First-principles data

crystal & space group & functional & result \\
\hline
Pd6BBi2 & Fm-3m, no. 225 & PBEsol & unit-cell volume 582.1 Å³; number of formula units Z 4 \\
Ta6CoGa2 & P-62m & r2SCAN & unit-cell volume 147.8 Å³; number of atoms in the cell 9 \\
FeCo2Ni2 & I4/mmm & r2SCAN & unit-cell volume 109.2 Å³; number of atoms in the cell 10 \\
rocksalt scandium(III) nitride & - & PBEsol & unit-cell volume (Z = 4) 89.46 Å³; volume per atom 11.18 Å³ \\
IrSbTe & P213 & PET-OMAD-S (machine-learned potential) & unit-cell volume 264.0 Å³; number of formula units Z 4 \\
Mg3ZnF8 & C2/m & WC & unit-cell volume 272.6 Å³; number of formula units Z 2 \\
Cu3ZrSe4 & P-43m, no. 215 & r2SCAN & unit-cell volume 185.7 Å³; number of formula units Z 1; volume per atom 23.21 Å³ \\
PtNiAl2 & Fm-3m, no. 225 & r2SCAN & unit-cell volume 210.2 Å³; number of formula units Z 4; volume per atom 13.14 Å³ \\